Calculated properties

Task: estimate the r2SCAN+U result for Li4Ni3Pd3Nb2O16 in No. 12.
Answer: modulus of rigidity 66 GPa and Young modulus 171 GPa

Task: estimate the r2SCAN+rVV10 result for C10H10BrNO3S in P-1.
Answer: nitrogen electric field gradient (Vzz) -10.7 ×10²¹ V/m², ηQ(N) 0.14, magnitude of CQ(N) 5.29 MHz, max. NQR freq. (N) 4.15 MHz, sulfur electric field gradient (Vzz) 5.16 ×10²¹ V/m² and ηQ(S) 0.11